{"formula": "Zr5Si3 on an AlSb(110) substrate", "xc": "r²SCAN with HSE06 band edges", "remark": "this method failed a lab check: a barrier's change between two contacts on one III–V crystal; this method failed a lab check: a barrier's change between two nitrides or other such compounds on Si or Ge", "electron barrier [eV]": 0.77, "hole barrier [eV]": 0.80}
{"formula": "L12 VRh3(110)/cubic BaF2(111)", "xc": "r²SCAN+rVV10 with HSE06 band edges", "remark": "this method failed a lab check: a barrier's change between two metals on one substrate", "electron barrier [eV]": 2.63, "hole barrier [eV]": 6.21}